First-principles data

Within r2SCAN+rVV10, UPb2K3S6 in C2/m is found to have a mean Bader effective charge QB of K of 0.81 e, a mean Bader effective charge QB of Pb of 1.07 e, a mean Bader effective charge QB of U of 2.18 e and a mean Bader effective charge QB of S of -1.12 e.